Calculated properties

SiS2F12 [R-3]; the Bethe-Salpeter equation for an X-ray absorption spectrum (on r²SCAN's bands); BSE-calculated cross-section σ at the first peak of the sulfur K-edge NEXAFS spectrum: 1.52 Mb
CsMnF4·2H2O [C2/c]; r²SCAN+U; average atomic basin volume of cesium from Bader analysis: 35.6 Å3; average atomic basin volume of manganese from Bader analysis: 7.8 Å3; average atomic basin volume of oxygen from Bader analysis: 18.5 Å3; average atomic basin volume of hydrogen from Bader analysis: 1.6 Å3; average atomic basin volume of fluorine from Bader analysis: 16.2 Å3